First-principles data

Calculations on Ti2AgAl (space group P4/mmm) with DFT-r2SCAN yield a volume of 16.6 Å³ per atom.
Calculations on BaAgSn (space group P63/mmc) with DFT-r2SCAN yield a net moment of 0.08 μB per atom.